Task: estimate the PBE, for the best-conducting or the mean polarisation result for BaPd2Ge2 (I4/mmm) (wavelength: 633, thickness: 10).
Answer: ħω_p of the lowest plasmon (most conductive polarisation or polarisation average) 11.44 eV

Task: estimate the r²SCAN result for SrEuCl2F2 (P4/nmm).
Answer: atomic volume 19.6 Å^3/atom

Q: What does GFN1-xTB (tight binding) give for ordered Ga0.5Al0.5As (P-4m2)?
A: The atomic volume is 22.8 Å^3/atom.

Q: What does GGA-PBEsol give for carbon (C) (Fd-3m) (at 20 gigapascals)?
A: The average lattice thermal conductivity at 300 K is 2834 W/(m K) and the Tr(κ_L)/3 at 300 K with zero isotopic mass variance is 3808 W/(m K).
In the lab, C (diamond, Fd-3m) at ambient pressure shows a thermal conductivity of 2000 W/(m K).

Q: What does r²SCAN give for ordered MgSn0.5Ge0.5O3 (R3) (remark: doubtful: it includes the strain energy of another functional's geometry)?
A: The heat of formation is -2.30 eV per atom.

Task: estimate the r²SCAN result for beta-lithium aluminide (Fd-3m).
Answer: highest zone-centre vibrational wavenumber excluding the longitudinal-optical (LO) shift 365 cm⁻¹, lowest optic-mode frequency ω_opt,min 274 cm⁻¹ and phonon ω_rms 269 cm⁻¹

Q: What does r²SCAN give for LiEuAlF6 (F-43m)?
A: The calculated density is 4.59 g/cm^3, the formation energy with respect to competing phases is 22 meV atom⁻¹ and the crystal binding energy relative to isolated atoms is 5.19 eV per atom.

Q: What does r²SCAN+rVV10 give for RbGeBr3 (Pc)?
A: The theoretical bandgap energy is 2.11 eV.
In experiments on RbGeBr3 (perovskite), the band gap is 2.74 eV.

Task: estimate the WC result for zincblende aluminum phosphide (F-43m).
Answer: electron effective mass 0.32 m0

Task: estimate the HSE result for a free-standing 2D crystal of MoSSe (remark: doubtful).
Answer: E_vac − E_CBM 4.37 eV

Q: What does HSE give for manganese(III) oxide (Mn2O3) (Imm2)?
A: The HSE06 band gap is 1.22 eV.
Experiment gives Mn2O3 (ζ, perovskite, P-1) a band gap of 0.45 eV (direct).

Q: What does PET-MAD-S 1.6 (machine-learned potential) give for ordered Mg0.5Zn0.5O (R3m) (under biaxial strain of +1.5% in the (0001) plane) (remark: without LO-TO splitting)?
A: The highest Γ-point phonon frequency is 551 cm⁻¹.